DFT (LDA) run on Ba₃MnGe₂O₈ [P-3m1], neutral vacant barium site (Va(Ba)) (23-fold site), vs. pure elements, 28 atoms/cell (remark: doubtful: it includes the strain energy of another functional's geometry) finished: energy of formation = 6.3 eV
DFT-HSE06 run on TlHfS₂F (010) [P2₁/m], t_film = 12.7 Å finished: mean nearest-neighbour distance = 2.326 angstrom, film thickness (nucleus to nucleus) = 13.73 angstrom, min. internuclear distance = 1.905 angstrom
r2SCAN+U+rVV10 run on FeI2 [C2/m], (11-1) surface, ending in I over Fe finished: energy of occupied surface states above the valence band maximum = 0.22 eV, mean tensile surface stress (τ11 + τ22)/2 = 0.3 N/m
SOGGA run on CsMo₃S₃ [P6₃/m], titanium on the molybdenum site (Ti(Mo)), substitution level 1/12 finished: ΔE_sub = -0.5 eV